First-principles data

r2SCAN+rVV10 gives AgGaTe2 (silver gallium ditelluride) (I-42d) an average linear coefficient of thermal expansion (CTE) at 1000 K of 7.8 ppm/K and an average linear coefficient of thermal expansion (CTE) at 1300 K of 7.8 ppm/K.
HLE16 gives CuAl3In2Se8 (P-4) a mh* (harmonic average over directions) of 1.742 m_0 and a median energy of optical transitions of 5.900 eV.
DFT-r2SCAN gives Ir4PdAl5 (P4/mmm) an absorptive part of the interband relative permittivity at 3 eV of 8.7 and an absorptive part of the interband relative permittivity at 5 eV of 7.9.
DFT-r2SCAN gives CaLa2Pd4Ga2 (C2/m) an unscreened plasma frequency of 3.45 eV, a root-mean-square Fermi velocity of 4.02 ×10⁵ m/s, a ρλ of 18.2 ×10⁻¹⁶ Ω m², a smallest intraband plasma frequency of 2.60 eV, a Drude plasma energy (maximum over directions) of 4.39 eV and a ρλ product along the best axis of 12.4 ×10⁻¹⁶ Ω m².
DFT-r2SCAN gives Gd2InSbO7 (Imma) an average volume per atom of 13.2 Å³ per atom.
r2SCAN+U predicts that Cu5Mn2(PO4)4(OH)2 (P-1) has an energy above the hull (EAH) of 1 meV atom⁻¹ and a calculated density of 4.26 g/cm^3.
DFT-r2SCAN gives Na5CuO4 (P4/nmm) an O quadrupolar coupling constant CQ (absolute value) of 7.62 MHz and a highest nuclear quadrupole resonance frequency of oxygen of 2.21 MHz.
DFT-r2SCAN gives CdInPS (R3m) (uniaxial strain ∥ [0001]: -1.2%) an average lateral strain of 0.318 %.
DFT-r2SCAN gives CuZrNS (R-3m) (T = 300 K) a median MFP of heat-carrying phonons of 10 nm, a median group velocity vg of the heat carriers of 2.8 km s⁻¹ and a median lifetime of the phonons responsible for heat conduction of 4.0 ps.
DFT-r2SCAN gives Heusler Ru2MnSi (Fm-3m) a pressure coefficient of the highest-frequency mode of 2.6 cm-1/GPa, a −∂ln ν/∂ln V for the topmost phonon mode of 2.19, a minimum of −∂ln ωi/∂ln V over modes with ωi ≥ 50 cm-1 of 1.9 and an incompressibility of 257 GPa.
DFT-HSE06 gives Ti2Au3Ag (P4mm) a net spin moment of 0.21 μB per atom.
Experimentally, Ne (solid, Fm-3m) has a bulk modulus of 1 GPa (solid). rVV10 predicts that Ne (neon) (Fm-3m) has a bulk elastic modulus of 4 GPa.
r2SCAN+rVV10 predicts that Y12Si5S28(101) surface (P1) has a specific surface energy of 0.76 J m⁻².
DFT-r2SCAN predicts that Ti3Te (Pm-3m) has an absorptive part of the interband relative permittivity at 3 eV of 10 and an absorptive part of the interband relative permittivity at 5 eV of 7.8.
DFT-r2SCAN gives Cd4Zn3Te7 (R3m) a mh* (harmonic average over directions) of 0.259 m_0.
HSE12s predicts that 1T-vanadium(IV) telluride (P-3m1) (biaxially strained by -1.5% in the (0001) plane) has a calculated band gap of 0.00 eV.
r2SCAN and r2SCAN+rVV10 predicts that Sn4SeS3 (Pm) has a frequency of the highest polar LO mode of 293 1/cm.
DFT-r2SCAN gives Cu3Ag5 (P4mm) an unscreened plasma frequency of 8.33 eV, a root-mean-square Fermi velocity of 12.3 ×10⁵ m/s, a ρλ of 8.91 ×10⁻¹⁶ Ω m², a smallest intraband plasma frequency of 8.08 eV, a Drude plasma energy (maximum over directions) of 8.45 eV and a ρλ product along the best axis of 8.43 ×10⁻¹⁶ Ω m².
r2SCAN+rVV10 predicts that Sn(110) on top of Cu3PSe4(110) (remark: this method failed a lab check: work of separation) has an ideal work of separation of 0.571 J m⁻².
HSE06 with spin–orbit coupling predicts that electrons as charge carriers in ordered W0.75Mo0.25Se1.5S0.5 (P3m1) has a thermopower at 300 K for a doping level of 1e+18 cm⁻³ of -419 μV/K, a thermopower at 300 K for a doping level of 1e+19 cm⁻³ of -226 μV/K and a thermopower at 300 K for a doping level of 1e+20 cm⁻³ of -58 μV/K.
optB86b-vdW predicts that Ti2VSi3 (Amm2) (at 12 GPa) has an electronic DOS in a window of about ±0.2 eV centered on the Fermi energy of 0.607 states/eV per atom.
DD-RSH-CAM with spin-orbit coupling predicts that CuCd2AlTe4 (I-42m) has a calculated band gap of 1.98 eV.
r2SCAN+rVV10 gives Ni5AlSe2 (I4/mmm) (biaxially strained by +0.75% in the (001) plane) a calculated band gap of 0.00 eV.
DFT-HSE06 gives Sc4TiAsTe2 (P2/m) (remark: not the ground state) an E_form of -0.80 eV/atom.